Simulation summary

formula  symmetry  system  theory  remark  result
CrB-type YGe  Cmcm  -  r²SCAN  -  bulk modulus 85 GPa
double perovskite LiLa2NbO6  -  conduction electrons  HSE06 + spin-orbit coupling  -  absolute Seebeck coefficient S(T = 900 K) at doping level N = 1e+18 cm⁻³ -792 μV/K; absolute Seebeck coefficient S(T = 900 K) at doping level N = 1e+19 cm⁻³ -593 μV/K; absolute Seebeck coefficient S(T = 900 K) at doping level N = 1e+20 cm⁻³ -395 μV/K; absolute Seebeck coefficient S(T = 900 K) at doping level N = 1e+21 cm⁻³ -200 μV/K
κ-Zr9Mo4O3  -  -  PBEsol+DMFT at 600 K with a fixed double counting, paramagnetic  -  charge gap of the paramagnetic DMFT solution 0.0 eV; m*/m_band (DMFT) 1.03; γ_DMFT per f.u. 25.2 mJ/(mol K²); instantaneous local moment (DFT+DMFT) 1.78 Bohr magnetons; long-lived local magnetic moment (DMFT) 0.11 Bohr magnetons
Ti6AuIn  Pm-3  -  r²SCAN  metallic, and in good metals electrons carry most of the heat  B/G ratio 1.74; longitudinal sound velocity vL 5.53 km/s; transverse wave speed cT 3.15 km/s; average speed of sound 3.50 km/s; Debye temperature (ΘD) 404 K; minimum lattice contribution to the thermal conductivity 0.99 W m⁻¹ K⁻¹
epsilon1-Cu3Ge  Pmmn  -  r2SCAN+rVV10  -  magnetic moment per atom 0.00 μB per atom
Pm-3m BaSnO3(100) on R-3m LaCuO2(01-12)  -  -  r2SCAN+rVV10  -  W_sep 1.34 J/m^2; smallest cross-interface atomic separation 2.07 Å; interface dipole barrier 0.456 eV
NbV5Sn2  P-4m2  -  HSE  doubtful: it includes the strain energy of another functional's geometry  ΔEf -0.13 eV/atom
RbAg2F3  Immm  on the lattice of RbNa2F3  optB86b-vdW  -  electronic density of states near the Fermi level (within about 0.2 eV) 0.116 states/eV per atom
La2PtZn3Al4  P-4m2  -  r²SCAN  -  absorption cross section per unit volume of a small sphere in water from 400 to 700 nm 16 μm²/μm³; absorption cross section per unit volume of a small sphere in water from 700 to 1350 nm 6.0 μm²/μm³
ZrW2O8  P-3m1  conduction electrons  r2SCAN + spin-orbit coupling  -  peak relaxation-time-normalized power factor at room temperature 9.3 ×10¹⁰ W/(m K² s); peak relaxation-time-normalized power factor at 600 K 27 ×10¹⁰ W/(m K² s); peak relaxation-time-normalized power factor at 900 K 45 ×10¹⁰ W/(m K² s)
KGdMnS3  Cmcm  155Gd Mössbauer spectrum  r2SCAN+rVV10  -  δ(Gd) relative to the SmPd3 source 0.51 mm/s; electric quadrupole interaction parameter eQV_zz for gadolinium 4.38 mm/s; electric field gradient (EFG) Vzz at gadolinium nuclei 9.95 ×10²¹ V/m²; asymmetry parameter of the electric field gradient at Gd 0.44
RbPSe3  P3_121  -  r2SCAN+rVV10  -  basal-plane hole effective mass 1.3 mₑ
SrHoIO6  P-31c  -  r2SCAN shifted to the HSE06 gap  4f levels left out  direct absorption onset at α = 1 μm⁻¹ 5.09 eV; calculated optical absorption onset relative to Eg 0.56 eV; direct absorption onset at α = 10 μm⁻¹ 5.53 eV; α_direct at λ = 589 nm 0.00 per μm; ideal solar cell efficiency for a 0.5 μm thick absorber with direct absorption only 0.0 %
Ba2SrSeO6  Fm-3m  -  GGA-PBEsol  -  ΔEf -2.25 eV/atom
FrSc5Se8  C2/m  -  r2SCAN+rVV10  -  ΔEf -1.97 eV/atom
K2PbPuS4  P2/m  -  HSE  -  calculated band-gap energy 0.98 eV